DFT results

K2VTa6O18 [C2/m]; PBE+U; cell volume V (Z = 2): 829.4 Å³
AlNi₂Fe₂ [R3̄m]; r2SCAN+rVV10; cell volume V (hexagonal axes): 172.7 Å³; number of formula units Z: 3